Simulation summary

Within HSE06 hybrid DFT, SnCN2 (P63/mmc) is found to have a computed bandgap of 0.4 eV.

Within SOGGA, the (110) surface of AgSn4Sb5 (I4/mmm) (12.0 Å film) is found to have a computed bandgap of 0.0 eV.

Within rMS-RPBEl, CaMoSe4 (I41/a) is found to have a computed bandgap of 0.3 eV.

Within r2SCAN+rVV10, CsEuBrCl2 (P4/mbm) is found to have a computed bandgap of 1.2 eV.

Within HSE06 hybrid DFT, CaWF5 (P21/c) is found to have a computed bandgap of 3.1 eV.

IrPSe (Pca21) was studied in HSE06 hybrid DFT, where its computed bandgap equals 2.1 eV.

disodium tellurate (Pbcn) was studied in HSE06 hybrid DFT, where its computed bandgap equals 3.9 eV.

Cd3Se2S (P3m1) was studied in HSE06 hybrid DFT, where its computed bandgap equals 1.6 eV.

BaZnB2O5 (C2) was studied in GW (G0W0 from r2SCAN), where its computed bandgap equals 6.5 eV.

Within LAK, ordered Ba0.5Sr0.5As (P-6m2) (constrained to the BaCaAs2 lattice) is found to have a computed bandgap of 0.5 eV.

BaCu2S2 (I41/amd) was studied in HSE06 hybrid DFT, where its computed bandgap equals 2.7 eV. Experimentally, BaCu2S2 (phase not stated) has a band gap of 2.3 eV.

SrLaO2I (Cmcm) was studied in HSE06 hybrid DFT, where its computed bandgap equals 4.6 eV.

Ag4SiCS6 (Pm) was studied in DFT (PBEsol), where its computed bandgap equals 0.2 eV.

Within HSE06 hybrid DFT, CrSnSbO6 (P42nm) is found to have a computed bandgap of 3.6 eV.

Within HSE06 hybrid DFT, ordered Sn0.125Ge0.125Si0.75 (I-4) ((1,1) superlattice) is found to have a computed bandgap of 1.1 eV.

Within HSE06 hybrid DFT, KTl2NpBr6 (P21/c) is found to have a computed bandgap of 3.7 eV.